## cesium nickel bromide (space group P6₃/mmc, No. 194)
HSE06 results
computed minimum direct band gap: 3.68 eV

## eta-NNi₂Ti₄
r²SCAN results
position of the reflectivity dip: 560 nm
dip reflectance: 46 %

## disilicon dinitride oxide (space group Cmc2₁, No. 36), complex formed by an Al-for-Si substitution and a vacancy on the O sublattice (Al_Si–V_O)
r²SCAN results
remark: at or just beyond a band edge in HSE06
(-1/-2) level relative to the valence band maximum: 6.00 eV

## B₂EuO₆Zr (space group R-3, No. 148)
r2SCAN + SOC results
Zr orbital magnetic moment (spin quantization axis along c): -0.002 Bohr magnetons
m_orb(Zr) for M ∥ a: -0.002 Bohr magnetons

## NiPd12Au6 (space group R-3)
r²SCAN results
closest Ni–Pd contact distance: 2.73 Å
nearest-neighbour Pd–Pd distance: 2.73 Å
closest Pd–Au contact distance: 2.79 Å

## lithium orthogermanate (space group Cmcm, No. 63), Ge-on-Li antisite defect (Ge_Li), Wyck. 8e, frac. coords [0.16, 0, 0]
HSE06 results
remark: further charges may be stable
(+3/+1) level relative to the valence band maximum: 2.54 eV
(+3/+1) level's depth below the conduction band minimum: 3.65 eV
(+1/0) level relative to the valence band maximum: 4.99 eV
(+1/0) level's depth below the conduction band minimum: 1.20 eV
(0/-1) level relative to the valence band maximum: 5.19 eV
(0/-1) level's depth below the conduction band minimum: 1.00 eV

## non-crystalline (SiO₂)₀.₇₂₆(Al₂O₃)₀.₂₄₂(B₂O₃)₀.₀₃₂
r2SCAN+rVV10 results
remark: a learned potential made the glass; this method failed its lab check; its conductivities tend to be low
thermal conductivity (Allen-Feldman, 100 K): 0.450 W m⁻¹ K⁻¹
thermal conductivity (Allen-Feldman, 150 K): 0.635 W m⁻¹ K⁻¹
thermal conductivity (Allen-Feldman, 200 K): 0.766 W m⁻¹ K⁻¹
thermal conductivity (Allen-Feldman, 250 K): 0.862 W m⁻¹ K⁻¹
thermal conductivity (Allen-Feldman, 400 K): 1.03 W m⁻¹ K⁻¹
thermal conductivity (Allen-Feldman, 500 K): 1.09 W m⁻¹ K⁻¹

## CdCl₂SSn (space group Cmcm, No. 63)
r2SCAN + SOC results
spin splitting ΔEVB: 0.00 meV
linear-in-k valence-band spin-splitting parameter: 0.00 eV Å
conduction-band spin splitting Δc: 0.00 meV
CB spin-splitting coefficient α: 0.00 eV Å

## YSi₂(101) (I4₁/amd)/Bi₂O₃(10-1) (P2₁/c) stack
r2SCAN+rVV10 results
shortest nearest-neighbour distance across the interface: 1.66 Å
dipole-induced potential shift at the interface: 0.02 eV

## alpha-molybdenum digermanide
r2SCAN + SOC results
remark: The undoped crystal's own electrons and holes change the coefficient by 10 μV/K or more up to 10²¹ per cm³ at 300 K, up to 10²¹ at 600 K and up to 10²¹ at 900 K, and the second set's often at heavier doping and lower temperature too. Those values, of which some even have their sign reversed, hang on the overlap, and on giving electrons and holes the same relaxation time
intrinsic thermopower at 300 K with a scattering rate proportional to the density of states: -24 μV K⁻¹
intrinsic thermopower at 600 K with a scattering rate proportional to the density of states: -39 μV K⁻¹
intrinsic thermopower at 900 K with a scattering rate proportional to the density of states: -50 μV K⁻¹

## Ba₃CeFe₂O₈ (space group P-3m1, No. 164)
r2SCAN+U shifted to the HSE06 gap results
direct absorption edge (α = 1 μm⁻¹): 3.79 eV
computed absorption onset relative to the band gap: 0.31 eV
direct absorption edge (α = 10 μm⁻¹): 4.25 eV
coefficient of direct absorption for 589 nm light: 0.00 per μm
ideal solar conversion efficiency of a 0.5 micron thick PV cell without phonon-assisted absorption: 0.5 %

## Nb₂Pd₃Ru₃ (space group Pmmm, No. 47)
r²SCAN results
remark: metallic, and in good metals electrons carry most of the heat
K/μ: 1.96
longitudinal wave speed cL: 6.13 km s⁻¹
sound velocity vT (shear mode): 3.38 km s⁻¹
Debye velocity: 3.76 km s⁻¹
ΘD: 456 K
minimum lattice thermal conductivity: 1.2 W m⁻¹ K⁻¹

## Cs2CaCrBr6 (space group C2/m)
r2SCAN+U+rVV10 results
effective mass of electrons: 4.10 m₀

## BaGaLiPd (space group R3m, No. 160)
r²SCAN results
bulk modulus K: 42 GPa

## K2Mg2AsP (space group P4mm), Ba on K's site, site 1b at 0.5 0.5 0.28
r2SCAN+rVV10 with HSE06 band edges results
(+1/0) level relative to the valence band maximum: 2.24 eV
(+1/0) level's depth below the conduction band minimum: 0.03 eV

## La5HgTe4 (space group I4/m)
r2SCAN+rVV10 results
resistivity × MFP, worst axis: 43.2 ×10⁻¹⁶ Ω m²

## spinel cadmium chromite
r2SCAN+U results
Cd 4d PDOS per atom integrated over occupied states: 9.9
occupied Cd 4d band center relative to the valence band maximum: -7.32 eV
Cr 3d PDOS per atom integrated over occupied states: 4.1
occupied Cr 3d band center relative to the valence band maximum: -2.15 eV
O 2p PDOS per atom integrated over occupied states: 5.1
occupied O 2p band center relative to the valence band maximum: -3.50 eV

## F₁₂Na₆V (space group P-1, No. 2)
r²SCAN results
formation energy from the elements: -2.78 eV atom⁻¹

## Al₂Ca₃Ga₄ (space group C2/m, No. 12)
PET-MAD-S 1.6 (machine-learned potential) results
average volume per atom: 22.2 Å³/atom

## GaLaMg (space group P-62m, No. 189), hole carriers
r2SCAN + SOC results
remark: The undoped crystal's own electrons and holes change the coefficient by 10 μV/K or more up to 10²⁰ per cm³ at 300 K, up to 10²¹ at 600 K and up to 10²¹ at 900 K, and the second set's often at heavier doping and lower temperature too. Those values, of which some even have their sign reversed, hang on the overlap, and on giving electrons and holes the same relaxation time. r2SCAN can close a real gap. HSE06 gives these bands no gap
thermoelectric power at 300 K and a carrier density of 1e+18 cm⁻³: -25 μV K⁻¹
thermoelectric power at 300 K and a carrier density of 1e+19 cm⁻³: -24 μV K⁻¹
thermoelectric power at 300 K and a carrier density of 1e+20 cm⁻³: -12 μV K⁻¹
thermoelectric power at 300 K and a carrier density of 1e+21 cm⁻³: 44 μV K⁻¹

## cubic ruthenium ditelluride
r²SCAN results
average Bader volume of Ru: 17.7 Å^3
average Bader volume of Te: 24.5 Å^3

## IrNiTaV (space group Pmmm, No. 47), Ir-193 Moessbauer spectrometry
r²SCAN results
isomer shift at Ir nuclei with respect to a metallic Ir absorber: 1.63 mm/s

## CdP2 (space group I4122)
r2SCANh results
formation energy from the elements: -0.20 eV atom⁻¹

## CoSi on top of Si(111), with H segregation
r²SCAN results
γ_int: 1.49 J/m2